compound & symmetry & method & result \\
\hline
hcp Hf & P63/mmc & PET-MAD-S 1.6 (machine-learned potential) & conventional cell volume (2 atoms) 45.03 Å³ \\
YNi$_2$Ga & P6$_3$/mmc & SevenNet-0 (machine-learned potential) & volume of the conventional unit cell 131.5 Å³; number of atoms in the cell 8 \\
CaAl2Te4 & I422 & r2SCAN+rVV10 & cell volume V 438.8 Å³; number of atoms in the cell 14 \\
NaCa$_2$OsO$_6$ & P2$_1$/c & DFT (r2SCAN) & unit-cell volume 248.0 Å³; number of atoms in the cell 20 \\
CrCo$_3$ & Pm-3m & BEEF-vdW & cell volume 42.41 Å³; number of atoms in the cell 4 \\
Sr$_3$Al$_2$SnGe & Imm2 & DFT (r2SCAN) & conventional cell volume (Z = 2) 422.1 Å³; volume per atom 30.15 Å³ \\
BaSrNi$_4$ & Immm & BEEF-vdW & unit cell volume (12 atoms) 260.6 Å³ \\
Ge$_2$SSe & P2$_1$/m & r2SCAN+rVV10 & volume of the unit cell 178.9 Å³; number of formula units Z 2; volume per atom 22.37 Å³ \\
V7Ir & I4/mmm & DFT (r2SCAN) & unit-cell volume 211.0 Å³; number of formula units Z 2; volume per atom 13.19 Å³ \\
ordered Fe3Al0.5Ga0.5Si2 & P6/mmm & DFT (PBEsol) & volume of the unit cell (12 atoms) 156.4 Å³ \\
Ge$_3$Ir$_2$S$_3$ & R-3 & r2SCAN+rVV10 & volume of the unit cell (hexagonal axes) 865.4 Å³; number of atoms in the cell 48 \\
stannous oxide (SnO) & Pca2$_1$ & r2SCAN+rVV10 & volume of the conventional unit cell (Z = 4) 152.2 Å³; volume per atom 19.02 Å³ \\
KTl$_2$Bi & Fm-3m & DFT (PBE) & unit cell volume (Z = 4) 542.0 Å³; volume per atom 33.88 Å³ \\
Nb$_6$PtSn & Pm-3 & hybrid DFT (HSE06) & unit-cell volume 141.5 Å³; number of atoms in the cell 8 \\
FrRbBr$_2$ & R-3m & r2SCAN+rVV10 & unit cell volume (hexagonal axes) 537.2 Å³; number of formula units Z 3 \\
Hg$_4$Sb & R-3m & DFT (PBEsol) & volume of the conventional unit cell (hexagonal axes) 362.1 Å³; number of formula units Z 3 \\
ScAgAl & Amm2 & DFT (r2SCAN) & conventional cell volume 112.8 Å³; number of atoms in the cell 6 \\
TaW3Mo4 & Pmmm & SCAN+rVV10 & cell volume 125.9 Å³; number of formula units Z 1 \\
Mn$_3$Ge & Cmcm & DFT (r2SCAN) & unit-cell volume 239.8 Å³; number of atoms in the cell 16; volume per atom 14.99 Å³ \\
Sc$_2$GaN$_3$ & Cmc2$_1$ & DFT (r2SCAN) & volume of the conventional unit cell 303.6 Å³; number of atoms in the cell 24 \\
CdMgTe$_2$ & P-4m2 & DFT (PBE) & unit cell volume (4 atoms) 141.3 Å³; volume per atom 35.34 Å³ \\
ytterbium (Yb) & Fm-3m & revPBE & volume of the conventional unit cell 151.2 Å³; number of atoms in the cell 4 \\
lanthanum aluminum germanide (LaAlGe) & P4/nmm & DFT (r2SCAN) & volume of the unit cell 138.2 Å³; number of atoms in the cell 6 \\
zirconium germanate (ZrGeO$_4$) & C2/m & DFT (r2SCAN) & cell volume 312.7 Å³; number of atoms in the cell 24 \\